Calculated properties

Compound; Symmetry; Theory; Remark; Result
IrSrBa₂; #63; r2SCAN+rVV10; -; "conventional cell volume (Z = 4) 627.0 Å³; volume per atom 39.19 Å³"
Pt₅SbTe₄; #160; r²SCAN; -; "conventional cell volume (hexagonal axes) 698.7 Å³; number of atoms in the cell 30"
PbAuNi₂; #225; BEEF-vdW; -; "conventional cell volume 259.7 Å³; number of formula units Z 4; volume per atom 16.23 Å³"
PbSbSe₂F; #129; r2SCAN+rVV10; -; "conventional cell volume 237.3 Å³; number of atoms in the cell 10"
ZnSiN₂ (zinc silicon nitride); #160; r2SCAN+rVV10; -; "conventional cell volume (hexagonal axes, Z = 3) 124.6 Å³; volume per atom 10.39 Å³"
SeO2; P41212; r2SCAN+rVV10; -; "conventional cell volume 167.3 Å³; number of atoms in the cell 12"
Bi₂O₂Se (bismuth oxyselenide); #139; SevenNet-l3i5 (machine-learned potential); -; conventional cell volume (10 atoms) 190.9 Å³
ZnTe (zinc telluride); #216; GGA-PBEsol; -; "conventional cell volume (8 atoms) 223.6 Å³; volume per atom 27.95 Å³"
AuVO2; R-3m; GGA-PBE; doubtful; "conventional cell volume (hexagonal axes, 12 atoms) 185.7 Å³; volume per atom 15.48 Å³"
KBrF₂; #12; PET-MAD-S 1.6 (machine-learned potential); -; "conventional cell volume 184.7 Å³; number of atoms in the cell 8; volume per atom 23.09 Å³"
VNbZnCdO₇; #1; GGA-PBE; -; "conventional cell volume 160.2 Å³; number of formula units Z 1"
Fe5Co4Pd; P4/m; PET-OMat-S (machine-learned potential); -; "conventional cell volume (10 atoms) 120.0 Å³; volume per atom 12.00 Å³"
GaIn₅N₆; #10; GGA-PBEsol; -; conventional cell volume (Z = 1) 144.6 Å³
Sn₂SiGe₅C₂; #8; PET-OMAD-S (machine-learned potential); -; "conventional cell volume 385.8 Å³; number of formula units Z 2"
CdGa₂S₄ (cadmium gallium sulfide); #111; HSE; -; "conventional cell volume 160.4 Å³; number of formula units Z 1"
Au₃Ir₂; #164; r²SCAN; -; "conventional cell volume 1294 Å³; number of atoms in the cell 80; volume per atom 16.18 Å³"
Ga₃FeSc; #221; r²SCAN; -; "conventional cell volume 233.4 Å³; number of formula units Z 3"
TlCsSe; #129; MS-B86bl; -; "conventional cell volume 246.9 Å³; number of formula units Z 2"
Pb₄GeTe₅; #79; GGA-PBEsol; -; "conventional cell volume 640.1 Å³; number of formula units Z 2"
cubic perovskite NiCaH₃; -; r²SCAN; -; conventional cell volume (5 atoms) 42.85 Å³
Mo₃Ta₃C₄; #156; MACE-MPA-0 (machine-learned potential); -; conventional cell volume (20 atoms) 245.1 Å³
Co2Pt4Ni3; C2/m; EAM (force field); -; "conventional cell volume 224.9 Å³; number of atoms in the cell 18"
Y₂O; #70; MS-PBEl; -; "conventional cell volume (24 atoms) 491.1 Å³; volume per atom 20.46 Å³"
MgRbSb; #129; r²SCAN; -; "conventional cell volume (Z = 2) 204.9 Å³; volume per atom 34.14 Å³"
ZrP₂O₆F₂; #164; HSE06+D3; -; "conventional cell volume 154.2 Å³; number of formula units Z 1; volume per atom 14.02 Å³"
stannite InZn₂CuSe₄; -; r²SCAN; -; conventional cell volume (16 atoms) 378.1 Å³
Ru4IrNiAl4; P4mm; GGA-PBEsol; -; "conventional cell volume 129.8 Å³; number of formula units Z 1"
ReVSi₄; #12; PET-OMat-S (machine-learned potential); -; conventional cell volume (12 atoms) 155.0 Å³
lithium niobate-type magnesium titanium trioxide; -; r²SCAN; -; "conventional cell volume (hexagonal axes, Z = 6) 305.4 Å³; volume per atom 10.18 Å³"
YSCl; #59; HSE06+D3; -; "conventional cell volume 163.3 Å³; number of atoms in the cell 6; volume per atom 27.22 Å³"
BeOsSn; I4mm; N12; -; conventional cell volume (6 atoms) 85.03 Å³
NaTl2GaF6; Fm-3m; HSE; -; "conventional cell volume 618.4 Å³; number of formula units Z 4; volume per atom 15.46 Å³"